PtSO₄ [I-4]; r2SCAN (remark: doubtful: two programs disagree under PBEsol); κL along the c axis at 300 K: 6.394 W/(m K)
ZnSiN2 [R-3m]; PBEsol (remark: doubtful); κL along the c axis at 300 K: 5.444 W/(m K)